At the r²SCAN level, CaO2 [I4/mmm] shows a unit-cell volume (6 atoms) of 71.94 Å³. According to rev-vdW-DF2, 3R-tantalum(IV) selenide has a unit cell volume (hexagonal axes, 9 atoms) of 198.1 Å³. At the PBE level, ordered Mg0.5Zn0.5Rh2O4 [F-43m] shows a unit cell volume of 640.6 Å³ and a number of atoms in the cell of 56. According to r²SCAN-L, D03 Mn3Ga [Fm-3m] (remark: not the ground state) has a unit cell volume of 203.0 Å³ and a number of formula units Z of 4. At the PBEsol level, AuScSr2O6 [Fm-3m] shows a unit-cell volume (40 atoms) of 512.9 Å³. At the PBEsol level, AgInSi [I4mm] shows a conventional cell volume of 112.2 Å³ and a number of formula units Z of 2. According to r²SCAN, HfZr3Si4 [Pm] has a cell volume V of 139.8 Å³ and a number of formula units Z of 1. According to rev-vdW-DF2, SnHfS4 [C2/m] has a volume of the unit cell (Z = 2) of 273.6 Å³. At the HISS level, chalcopyrite-type zinc tin antimonide shows a unit-cell volume (16 atoms) of 497.8 Å³. At the SOGGA level, Al2ZnCuLa [I-4m2] shows a conventional cell volume of 189.1 Å³ and a number of atoms in the cell of 10. According to PBE, B1 titanium(IV) carbide has a volume of the conventional unit cell (Z = 4) of 81.45 Å³ and a volume per atom of 10.18 Å³. According to MS0, TiV2Cr [P4/mmm] has a volume of the conventional unit cell (Z = 1) of 54.45 Å³. At the PET-OMAD-S (machine-learned potential) level, Mg2YCP [P4mm] shows a cell volume of 88.92 Å³, a number of formula units Z of 1 and a volume per atom of 17.78 Å³. According to r²SCAN, W2La3N7 [Fmm2] has a unit cell volume of 670.1 Å³, a number of formula units Z of 4 and a volume per atom of 13.96 Å³. At the PBEsol level, LiRu2W [Fm-3m] shows a unit cell volume (Z = 4) of 213.0 Å³. At the r²SCAN0 level, SnHfF6 [Fm-3m] shows a unit cell volume (Z = 4) of 678.7 Å³. According to PBEsol+U, tetragonal PbTiO3 [P4mm] has a unit-cell volume of 62.12 Å³ and a number of formula units Z of 1. At the PBE level, ζ′-SnAu5 shows a unit-cell volume (hexagonal axes, 18 atoms) of 340.1 Å³. According to r²SCAN+D3(BJ)-ATM, MoSTe [Pmmn] has a unit cell volume (Z = 4) of 268.0 Å³. At the PET-OMat-S (machine-learned potential) level, Al4PAs2Sb [Amm2] shows a cell volume V of 390.9 Å³ and a number of formula units Z of 2. According to HSE06+D3, Cu2SbI2 [R3m] has a conventional cell volume (hexagonal axes) of 832.5 Å³ and a number of atoms in the cell of 30. At the GFN1-xTB (tight binding) level, WNbS2Se2 [P-6m2] shows a unit-cell volume (6 atoms) of 104.2 Å³. At the PBEsol level, NiPd5Mn6 [Immm] (remark: not the ground state) shows a conventional cell volume (24 atoms) of 336.3 Å³. At the PET-OMat-S (machine-learned potential) level, SnSi7 [P3m1] shows a cell volume (8 atoms) of 176.7 Å³.